r2SCAN+U predicts that Cs<sub>2</sub>KCeCl<sub>6</sub> in Fm-3m, #225 has a unit-cell volume (40 atoms) of 1492 Å³.